DFT results

Q: What does r²SCAN+rVV10 give for GdNaCl4 (space group P-1) (remark: the magnetic order is undecided)?
A: The magnetic moment is 0.00 μB per formula unit.

Task: estimate the r2SCAN result for CrMg3Se4 (space group Pm-3m).
Answer: magnetic moment 4.0 μB per formula unit

Task: estimate the r2SCAN result for LaCaNaF6 (space group P3).
Answer: magnetic moment 0.00 μB per formula unit

Q: What does r²SCAN+D3 give for full-Heusler MnFe2Si (remark: in its own antiferromagnetic order)?
A: The magnetic moment is 0.00 μB per formula unit.

Q: What does r2SCAN give for AlCo2Hf (space group I4/mmm) (remark: another spin order may be lower)?
A: The magnetic moment is 1.0 μB per formula unit.

Q: What does LDA give for SnTiS3Se (space group P3m1)?
A: The magnetic moment is 0.00 μB per formula unit.

Task: estimate the r2SCAN result for MoCaN2 (space group P63/mmc).
Answer: magnetic moment 0.00 μB per formula unit

Q: What does r2SCAN give for Pb3Pd9Na8 (space group C2/m)?
A: The magnetic moment is 0.00 μB per formula unit.

Task: estimate the r²SCAN+U result for NiPbK2O4 (space group C2).
Answer: magnetic moment 2.0 μB per formula unit

Task: estimate the r2SCAN result for Nb2Hf2C3As (space group P63/mmc).
Answer: magnetic moment 0.00 μB per formula unit

Task: estimate the WC result for FeCo3Cd4 (space group P4/mmm) (remark: another spin order may be lower).
Answer: magnetic moment 5.93 μB per formula unit

Task: estimate the HSE06 result for SnF3 (space group Fm-3m).
Answer: magnetic moment 0.00 μB per formula unit

Task: estimate the r2SCAN result for Nb7Si2O11 (space group P-3m1).
Answer: magnetic moment 0.00 μB per formula unit

Q: What does r2SCAN give for HfTi14Sn4TcO40 (space group P-1)?
A: The magnetic moment is 0.00 μB per formula unit.

Q: What does r2SCAN give for Cu5Pt2Ni (space group Pbam)?
A: The magnetic moment is 0.8 μB per formula unit.

Q: What does LDA+SOC give for PbSnFeLiO6 (space group R3) (remark: another spin order may be lower)?
A: The magnetic moment is 1.33 μB per formula unit.

Task: estimate the r2SCAN result for TaRuO4 (space group I41md).
Answer: magnetic moment 1.00 μB per formula unit

Task: estimate the r²SCAN+U result for Ca4SnO6 (space group R-3c).
Answer: magnetic moment 0.00 μB per formula unit

Q: What does r²SCAN+rVV10 give for Zr3N3ICl3 (space group P-1)?
A: The magnetic moment is 0.00 μB per formula unit.

Task: estimate the WC result for NiCoFe6 (space group P4/mmm) (remark: another spin order may be lower).
Answer: magnetic moment 17.24 μB per formula unit

Task: estimate the r2SCAN result for TaHfBa2O6 (space group P-3m1).
Answer: magnetic moment 0.00 μB per formula unit

Q: What does r²SCAN+rVV10 give for Cs2SiH2Br4 (space group P42/mnm)?
A: The magnetic moment is 0.00 μB per formula unit.

Task: estimate the r2SCAN result for Ru3Zn2Si (space group P-3m1).
Answer: magnetic moment 1.40 μB per formula unit

Task: estimate the r2SCAN result for LaScB2O6 (space group R-3).
Answer: magnetic moment 0.00 μB per formula unit

Q: What does r²SCAN+rVV10 give for Ba2Ge3Si (space group Pnma)?
A: The magnetic moment is 0.00 μB per formula unit.

Task: estimate the HSE06 result for L10 NiFe (space group P4/mmm).
Answer: magnetic moment 3.59 μB per formula unit

Q: What does rSCAN give for MnMgRb2F6 (space group P4/mmm) (remark: not the ground state)?
A: The magnetic moment is 5.0 μB per formula unit.

Task: estimate the HSE06 result for LiAlC2N4 (space group C2/m).
Answer: magnetic moment 0.00 μB per formula unit

Q: What does r2SCAN give for Hf4Sc8KC9Cl6 (space group C2/m)?
A: The magnetic moment is 0.00 μB per formula unit.

Task: estimate the HSE06 result for AlGaLi2O4 (space group P2/m).
Answer: magnetic moment 0.00 μB per formula unit

Task: estimate the HSEsol result for La2MnNiO6 (space group P21/c).
Answer: magnetic moment 5.0 μB per formula unit

Q: What does r²SCAN+rVV10 give for Sn2LaLi (space group Cmcm)?
A: The magnetic moment is 0.00 μB per formula unit.